compound; symmetry; case; functional; remark; result
PuRb5O6; C2/m; -; DFT (r2SCAN); -; heat of formation -2.05 eV atom⁻¹
Pb4AgAuNi2; P2/m; -; PET-OMat-S (machine-learned potential); -; V/N 22.5 Å^3/atom
In5Co2Mg; P42/m; -; DFT (r2SCAN); -; "Curie point Tc 99 K; mean-field estimate of the ordering temperature 121 K; Weiss constant θ 121 K; spin wave (SW) bandwidth WSW 169 meV"
RbBS2; R-3c; -; r²SCAN+rVV10; -; bulk modulus K 19 GPa
CrCsAs2S7; C2; -; SevenNet-l3i5 (machine-learned potential); not the ground state; wavenumber of the lowest-lying optical phonon at the Brillouin zone centre (negative if imaginary) 26.10 cm-1
Ti4SrO8; C2/m; -; r²SCAN+U; -; "3d-projected electron count per Ti site in the occupied bands 2.0; normalized first moment of the occupied Ti 3d projected density of states about the VBM -4.81 eV; 2p-projected electron count per O site in the occupied bands 5.0; normalized first moment of the occupied O 2p projected density of states about the VBM -4.98 eV"
TiLuO3Cl; C2/m; -; DFT (r2SCAN); -; "average self-force constant of Lu 223 N/m; average self-force constant of Ti 360 N/m; average self-force constant of O 221 N/m; average self-force constant of Cl 72 N/m"
Zr3HfN4; Pm-3m; (100) facet, outermost layer HfZrN2, subsurface Zr2N2; DFT (r2SCAN); -; E_vac − EF 2.16 eV
wurtzite AlP; -; -; DFT (r2SCAN); -; conduction-band effective mass 0.33 m₀
MnCO3; P2/c; -; vdW-DF-C09; not the ground state; magnetization M 1.00 μB per atom
InLa3O6; Cmc21; at 300 K; DFT (r2SCAN); -; "median mean free path of heat-carrying phonons 45 nm; median heat-carrier speed 2.5 km/s; median lifetime of heat-carrying phonons 14 ps"
Mg6HgSe3Te4; R3m; -; hybrid DFT (HSE06); -; conduction-band effective mass 0.17 m₀